Computed values

At the r2SCAN level, diffusion of interstitial Ni in germanium(IV) oxide (α-quartz, charge state +2, unpaired electrons: 2) (remark: this method missed its lab check) shows a migration energy along the [0 0 1] direction of 0.16 eV.

At the r2SCAN level, diffusion of interstitial Cl in carborundum (3C, charge state -1) (remark: At the lowest form or the saddle a carrier is only weakly bound, and spreads over much of the supercell; this method missed its lab check) shows a 3D migration barrier of 1.43 eV.

At the r2SCAN on a learned potential's paths level, diffusion of interstitial Mg in ordered Mg$_{0.75}$Zn$_{0.25}$O in Cm, no. 8 (ion charge: 2, path: the easiest) shows an activation energy for migration of 0.74 eV.

At the HSE06 level, diffusion of interstitial As in trisilicon tetranitride (β-phase, charge state +1) (remark: this method missed its lab check) shows a migration energy along the [0 0 1] direction of 0.00 eV.

At the r2SCAN level, H migration by the interstitial mechanism in WSe2 (bulk 2H, charge +1) (remark: this method missed its lab check) shows a migration energy within the (0 0 1) plane of 1.03 eV.

At the RPA+ on HSE06's orbitals level, diffusion of interstitial K in boron nitride (hexagonal, charge state +1) (remark: this method missed its lab check) shows a migration energy within the (0 0 1) plane of 0.14 eV.

According to RPA+ on HSE06's orbitals, B-vacancy-assisted migration of B-site Zn in boron monoarsenide (zinc-blende, charge state -4) (remark: The guest and the vacancy have formal charges of one sign, so they may repel, and be kept together only by the definition; In r2SCAN a form with the empty site further from the guest, or the host further rearranged, lies up to 0.2 eV below the lowest compact form; The r2SCAN search in 216 sites also met a path whose top is at only about 3.1 eV; this method missed its lab check) has a 3D migration barrier of 3.92 eV.

According to r2SCAN, N-vacancy-assisted migration of N-site S in tantalum(III) nitride in P$\bar{6}$m2, no. 187 (WC-type) has a migration barrier within the (0 0 1) plane of 4.93 eV, an energy of the highest saddle point for an impurity jump of 4.68 eV and an upper bound for the barrier height of long-range 3-D migration of 7.99 eV.